| Compound | Space group | experimental value | Method | Result |
|---|---|---|---|---|
| CaFe₂Cl₈ | C2/c | - | r2SCAN+U+rVV10 | shear modulus G 5 GPa; elastic modulus 13 GPa |
| Sc₄Ge₃ | I-43d | - | DFT-r2SCAN | shear modulus G 55.5 GPa; elastic modulus 137 GPa; Poisson ratio 0.24; theoretical density 4.69 g/cm^3; B 87.4 GPa; elastic anisotropy (universal index) 0.23 |
| c-BN | - | shear modulus 405 GPa (cubic (c-BN)), Young's modulus 890 GPa (cubic, polycrystal, sintered single-phase compact), Poisson's ratio 0.15 (cubic), density 3.45 g/cm³ (zincblende, 298 K), bulk modulus 400 GPa (zinc blende, 300 K, adiabatic, derived from elastic constants) | DFT-r2SCAN | shear modulus G 403 GPa; elastic modulus 901 GPa; Poisson ratio 0.12; theoretical density 3.50 g/cm^3; B 392 GPa; elastic anisotropy (universal index) 0.16 |
| Ba2CaIn2P4 | C2/m | - | r2SCAN+rVV10 | shear modulus G 28.0 GPa; elastic modulus 70.5 GPa; Poisson ratio 0.26; theoretical density 4.60 g/cm^3; B 48.1 GPa; elastic anisotropy (universal index) 0.34 |
| Mo₂NiRh | Pmmn | - | DFT-r2SCAN | shear modulus G 121 GPa; elastic modulus 317 GPa; Poisson ratio 0.31; theoretical density 10.7 g/cm^3; B 272 GPa; elastic anisotropy (universal index) 0.35 |
| Cu2FeSiS4 | I-42m | Cu2FeSiS4 (orthorhombic, Pmn21): density 3.85 g/cm³ (calculated from X-ray cell) | DFT-r2SCAN | shear modulus G 34.9 GPa; elastic modulus 92.4 GPa; Poisson ratio 0.32; theoretical density 3.95 g/cm^3; B 86.7 GPa; elastic anisotropy (universal index) 0.96 |
| ZrNb2Ga4 | I4/mmm | - | DFT-r2SCAN | shear modulus G 86.2 GPa; elastic modulus 216 GPa; Poisson ratio 0.25; theoretical density 7.73 g/cm^3; B 144 GPa; elastic anisotropy (universal index) 0.37 |
| CrRhPt₁₄ | P4/mmm | - | DFT-r2SCAN | shear modulus G 77.1 GPa; elastic modulus 210 GPa; Poisson ratio 0.36; theoretical density 19.8 g/cm^3; B 258 GPa; elastic anisotropy (universal index) 0.16 |
| Sc₄GeS₃ | Pnnm | - | DFT-r2SCAN | shear modulus G 64 GPa; elastic modulus 158 GPa |
| SrAg₂GaSi | I4mm | - | DFT-r2SCAN | shear modulus G 34.6 GPa; elastic modulus 89.1 GPa; Poisson ratio 0.29; theoretical density 6.36 g/cm^3; B 70.0 GPa; elastic anisotropy (universal index) 0.47 |
| Cr₂CAs | R-3m | - | DFT-r2SCAN | shear modulus G 90.5 GPa; elastic modulus 230 GPa; Poisson ratio 0.27; theoretical density 6.57 g/cm^3; B 167 GPa; elastic anisotropy (universal index) 0.28 |
| Ba₃Mg₇Sn₄ | C2/m | - | DFT-r2SCAN | shear modulus G 26.6 GPa; elastic modulus 64.2 GPa; Poisson ratio 0.21; theoretical density 4.27 g/cm^3; B 36.0 GPa; elastic anisotropy (universal index) 0.61 |